Calculated properties

| Crystal | Symmetry | Theory | Plasma frequency [eV] | Root-mean-square Fermi velocity [×10⁵ m/s] | Product of electrical resistivity ρ and carrier mean free path λ [×10⁻¹⁶ Ω m²] | Minimum plasma energy ħω_p [eV] | Drude plasma energy (maximum over directions) [eV] | ρλ along the most favorable axis [×10⁻¹⁶ Ω m²] |
|---|---|---|---|---|---|---|---|---|
| BaPtAs2 | P2/m, No. 10 | r²SCAN+rVV10 | 2.28 | 6.81 | 67.6 | 1.57 | 2.80 | 45.6 |
| La2PtCu | Pmc2_1, No. 26 | DFT-r2SCAN | 3.09 | 3.29 | 18.8 | 2.97 | 3.19 | 18.1 |
| Rh3Ga2Al2 | R-3m, No. 166 | DFT-r2SCAN | 5.29 | 5.63 | 11.0 | 4.40 | 5.69 | 9.25 |
| Y3AgAl3Sn2 | P-62m, No. 189 | DFT-r2SCAN | 3.48 | 5.35 | 22.4 | 2.92 | 3.72 | 19.7 |
| NpSi | Cmcm, No. 63 | DFT-r2SCAN | 2.08 | 2.30 | 27.8 | 1.79 | 2.21 | 24.5 |
| RuIr2Ga3 | Cmmm, No. 65 | DFT-r2SCAN | 5.64 | 9.42 | 15.3 | 5.32 | 5.89 | 14.0 |
| La4Zn2S | C2/m | DFT-r2SCAN | 2.04 | 2.46 | 31.0 | 1.46 | 2.77 | 18.4 |
| Ca2Ir2InGe3 | Cm, No. 8 | DFT-r2SCAN | 4.12 | 5.81 | 17.9 | 3.23 | 5.39 | 11.2 |
| Rb3PaNp2Te6 | C2/m | r²SCAN+rVV10 | 0.79 | 1.34 | 126 | 0.56 | 0.93 | 83.4 |
| La12Ni5In | Immm, No. 71 | DFT-r2SCAN | 2.00 | 2.28 | 30.1 | 1.93 | 2.10 | 27.0 |
| CaPt2InSi | P4/nmm, No. 129 | DFT-r2SCAN | 5.07 | 6.28 | 12.8 | 4.13 | 5.48 | 10.8 |
| SrPt4ZnSb | R-3, No. 148 | DFT-r2SCAN | 2.21 | 4.01 | 43.5 | 1.90 | 2.73 | 32.9 |